Calculated properties

When CoC2N2H8(C2O4) (C2/m, No. 12) is calculated with r2SCAN+rVV10, the unit-cell volume is 321.5 Å³ and the number of formula units Z is 2.
When LiAlSnSe4 (I-4, No. 82) is calculated with r2SCAN+rVV10, the unit-cell volume (Z = 2) is 364.0 Å³ and the volume per atom is 26.00 Å³.
We ran r²SCAN on Ge4O7F (Imm2, No. 44) and found that its unit-cell volume (24 atoms) is 241.0 Å³.
We ran PET-OMat-S (machine-learned potential) on LiLuNiPb (F-43m, No. 216) and found that its unit-cell volume (16 atoms) is 281.7 Å³.
When NaOsOBr4 (C2/m, No. 12) is calculated with r2SCAN+D3(BJ), the unit-cell volume is 332.0 Å³ and the number of atoms in the cell is 14.
We ran r2SCAN+D4 on In3AlTe6 (Cm) and found that its unit-cell volume is 660.6 Å³ and its number of formula units Z is 2.
When GaSiS (R-3m, No. 166) is calculated with HSE06, the unit-cell volume (hexagonal axes, 18 atoms) is 415.6 Å³.
We ran HSEsol on Ag16HgCd7Si8S32 (Cm, No. 8) and found that its unit-cell volume is 2767 Å³ and its number of formula units Z is 2.
We ran r2SCAN+U on BaPbFe4O8 (P312, No. 149) and found that its unit-cell volume is 221.6 Å³, its number of atoms in the cell is 14 and its volume per atom is 15.83 Å³.
When La2Sc2Bi2P (I4/mmm, No. 139) is calculated with PET-MAD-S 1.6 (machine-learned potential), the unit-cell volume (14 atoms) is 403.0 Å³.
When SrCaHf2O6 (Fm-3m, No. 225) is calculated with SCAN, the unit-cell volume (40 atoms) is 541.3 Å³.
When wurtzite AlN (P63mc) is calculated with MEAM (force field), the unit-cell volume is 41.76 Å³ and the number of atoms in the cell is 4.
When MgY3N (Pm-3m, No. 221) is calculated with TPSS, the unit-cell volume (5 atoms) is 115.3 Å³.
When InAlO3 (P63/mmc, No. 194) is calculated with SevenNet-0 (machine-learned potential), the unit-cell volume is 112.6 Å³ and the number of atoms in the cell is 10.
When CuInSnS4 (P4122, No. 91) is calculated with r²SCAN, the unit-cell volume (28 atoms) is 581.8 Å³.
When RbLaF4 (R-3m, No. 166) is calculated with r2SCAN+U, the unit-cell volume (hexagonal axes, Z = 3) is 343.3 Å³.
We ran r²SCAN on Ti8V2Co (C2/m) and found that its unit-cell volume is 350.9 Å³, its number of atoms in the cell is 22 and its volume per atom is 15.95 Å³.
We ran r2SCAN+rVV10 on Ca3BN3 (P4/mmm, No. 123) and found that its unit-cell volume (7 atoms) is 101.0 Å³ and its volume per atom is 14.43 Å³.
We ran PBEsol on NiAs-type nickel antimonide and found that its unit-cell volume (Z = 2) is 67.29 Å³ and its volume per atom is 16.82 Å³.
We ran PBEsol on In2Ga2PAs3 (R3m, No. 160) and found that its unit-cell volume (hexagonal axes) is 593.3 Å³, its number of atoms in the cell is 24 and its volume per atom is 24.72 Å³.
We ran r²SCAN on rock-salt ScSe (Fm-3m) and found that its unit-cell volume is 162.8 Å³ and its number of formula units Z is 4.
We ran r2SCAN+rVV10 on ErCl3 (P63/mmc) and found that its unit-cell volume is 248.2 Å³, its number of formula units Z is 2 and its volume per atom is 31.02 Å³.
We ran r2SCAN+D3(BJ) on thorite (thorium orthosilicate) and found that its unit-cell volume is 321.4 Å³ and its number of formula units Z is 4.
We ran PBEsol on BaSr2Fe2O6 (I4/mmm, No. 139) (remark: not the ground state) and found that its unit-cell volume is 304.2 Å³ and its number of atoms in the cell is 22.
We ran PET-MAD-S 1.6+D3(BJ) (machine-learned potential) on Cd3Mg3Se5Te (Cm) and found that its unit-cell volume is 675.1 Å³, its number of atoms in the cell is 24 and its volume per atom is 28.13 Å³.
We ran r2SCAN+rVV10 on CsBi2CuS4 (Cmc21) and found that its unit-cell volume (32 atoms) is 828.8 Å³.
When Cr3As (Pm-3n) is calculated with PBEsol, the unit-cell volume (8 atoms) is 92.70 Å³.
We ran PBE on La3AlO (Pm-3m) and found that its unit-cell volume (5 atoms) is 128.2 Å³.
When cubic CaTiO3 (Pm-3m) is calculated with PET-OMat (a learned potential that was trained on PBE), at its own relaxed structure and not DFT's, the unit-cell volume (Z = 1) is 58.80 Å³ and the volume per atom is 11.76 Å³.
When ScVNi2H6 (Amm2) is calculated with r²SCAN, the unit-cell volume (Z = 2) is 142.6 Å³.
When Ba4As3 (I-43d, No. 220) is calculated with LDA, the unit-cell volume is 910.6 Å³ and the number of atoms in the cell is 28.
When AcAl2H (P3m1, No. 156) is calculated with r²SCAN, the unit-cell volume (4 atoms) is 83.20 Å³.